Calculated properties

Formula & Symmetry & Functional & E$_{hull}$ [meV/atom] & Cohesive energy [eV/atom] & Density of states at the Fermi energy [per eV per atom] & Band-structure Sommerfeld coefficient γ$_{band}$ [mJ/(mol K²)] & ρ [g/cm3] \\
\hline
intermetallic SrZn$_{3}$Al$_{4}$ & P4/mmm & r²SCAN & 22 & 2.78 & 0.25 & 4.80 & 4.23 \\